Computed values

With r²SCAN, we obtain for FeAl2VO6 in No. 146 a volume of the conventional unit cell (hexagonal axes, Z = 3) of 277.5 Å³.

Calculations on ZrTaW2C4 in No. 11 with r²SCAN yield a cell volume (16 atoms) of 179.0 Å³.

With r²SCAN, we obtain for AgC in No. 194 a cell volume V of 61.28 Å³, a number of formula units Z of 2 and a volume per atom of 15.32 Å³.

Calculations on B4NPAs2 in No. 160 with MACE-MPA-0 (machine-learned potential) yield a conventional cell volume (hexagonal axes, 24 atoms) of 276.4 Å³.

Calculations on Ta6TiSiC4 in No. 187 with MACE-MPA-0 (machine-learned potential) yield a unit-cell volume of 158.2 Å³ and a number of formula units Z of 1.

With r2SCAN+rVV10, we obtain for Cs5S2Cl in P21/c a unit cell volume of 1265 Å³ and a number of formula units Z of 4.

Calculations on cubic CsO4Cl in F-43m with PET-OMat-S+D3(BJ) (machine-learned potential) yield a unit cell volume (24 atoms) of 501.6 Å³.

Calculations on ZnZr2 in Fmmm with GGA-PBE yield a unit cell volume (12 atoms) of 246.4 Å³ and a volume per atom of 20.53 Å³.

Calculations on CaGa2S4 in Fddd with r²SCAN yield a unit cell volume of 4948 Å³, a number of formula units Z of 32 and a volume per atom of 22.09 Å³.

Calculations on Au2Al7N7 in P3m1 with r²SCAN yield a unit cell volume of 183.7 Å³, a number of formula units Z of 1 and a volume per atom of 11.48 Å³.

Calculations on Ag2Cu3Zn in No. 123 with r²SCAN yield a cell volume (Z = 1) of 82.51 Å³ and a volume per atom of 13.75 Å³.

Calculations on CBrN in I4mm with r2SCAN+D3(BJ) (remark: doubtful) yield a cell volume V of 156.6 Å³ and a number of atoms in the cell of 6.